Computed values

DFT (PBE) gives rutile SnO2 (P42/mnm) (+0.75% biaxial strain in the (001) plane) a harmonic mean of the directional hole effective masses of 1.471 m_e, an energy relative to the unstrained structure of 1.041 meV atom⁻¹ and a direction-averaged in-plane stress σ_ip (positive for tension) of 1.988 GPa. r2SCAN+D3(BJ) predicts that trigonal CdHgSSe (P3m1, trigonal) has a harmonic mean of the directional hole effective masses of 0.127 m_e. GFN1-xTB (tight binding) gives 3C-SiC (F-43m, cubic) (-0.8% uniaxial strain parallel to [110]) a harmonic mean of the directional hole effective masses of 0.726 m_e, an energy relative to the unstrained structure of 0.792 meV atom⁻¹ and a σ (uniaxial, tension positive) of -2.838 GPa. As measured, unstrained SiC (3C, F-43m) has a hole mass of 0.45 m_e. GFN1-xTB (tight binding) predicts that cubic BAs (ε_biax = +1.6% in the (111) plane) has a harmonic mean of the directional hole effective masses of 0.203 m_e, an energy relative to the unstrained structure of 7.980 meV atom⁻¹ and a direction-averaged in-plane stress σ_ip (positive for tension) of 5.910 GPa. DFT (PBEsol) gives NaCl-type SrSe (+0.75% uniaxial strain parallel to [001]) a harmonic mean of the directional hole effective masses of 0.405 m_e, a G_H of 28.91 GPa, an aggregate Young's modulus Y (VRH) of 71.27 GPa, an energy relative to the unstrained structure of 0.488 meV atom⁻¹ and a σ (uniaxial, tension positive) of 0.738 GPa. DFT (PBE) gives AlAs (ε_biax = +1% in the (111) plane) a harmonic mean of the directional hole effective masses of 0.230 m_e, an energy relative to the unstrained structure of 2.208 meV atom⁻¹ and a direction-averaged in-plane stress σ_ip (positive for tension) of 1.475 GPa. DFT-LDA gives orthorhombic ZrSi2O6 (C222, orthorhombic) (at p = 2 GPa) (remark: doubtful) a harmonic mean of the directional hole effective masses of 1.820 m_e. DFT (PBE) gives rocksalt MgS (ε_biax = +1% in the (001) plane) a harmonic mean of the directional hole effective masses of 0.499 m_e. DFT (PBEsol) gives trigonal BeZnS2 (P3m1, trigonal) a harmonic mean of the directional hole effective masses of 0.548 m_e, a G_H of 44.37 GPa, an aggregate Young's modulus Y (VRH) of 113.4 GPa, a single-crystal elastic constant C11 of 141.9 GPa and a single-crystal elastic constant C12 of 56.76 GPa. DFT (PBE) predicts that T2-MgAl2C2 (P-3m1) (+2% uniaxial strain along [11-20], other dimensions held) (remark: doubtful) has a harmonic mean of the directional hole effective masses of 0.642 m_e. DFT (PBEsol) predicts that GaB2N2P (I-4m2) (on the lattice of AlB2N2P) has a harmonic mean of the directional hole effective masses of 0.330 m_e. GLLB-SC predicts that CdHgZnTe3 (Imm2) has a harmonic mean of the directional hole effective masses of 0.091 m_e. r2SCAN+D4 gives K5Na3S4 (P-43m) (remark: doubtful) a harmonic mean of the directional hole effective masses of 4.659 m_e. GFN1-xTB (tight binding) predicts that WMo3S4Se4 (Pm) (-1% biaxial strain in the (001) plane) (remark: doubtful: it relaxed to a cell whose proportions differ from the given one's by over 8%) has a harmonic mean of the directional hole effective masses of 0.984 m_e, an energy relative to the unstrained structure of 2.129 meV atom⁻¹ and a direction-averaged in-plane stress σ_ip (positive for tension) of -1.850 GPa. r2SCAN meta-GGA gives hexagonal CdS (P63mc, hexagonal) (in the unit cell of CdSe) a harmonic mean of the directional hole effective masses of 0.390 m_e. When unstrained CdS (wurtzite, P63mc) is measured, the hole mass is 0.8 m_e. DFT (PBEsol) gives cubic ordered Rb0.75Li0.25I (Pm-3m, cubic) a harmonic mean of the directional hole effective masses of 0.950 m_e, a G_H of 5.81 GPa, an aggregate Young's modulus Y (VRH) of 15.07 GPa, a maximum zone-centre vibrational frequency of the computational cell of 96.65 1/cm, a Poisson's ratio (Voigt–Reuss–Hill average) of 0.296 and a polycrystalline longitudinal sound velocity of 2.364 km s⁻¹.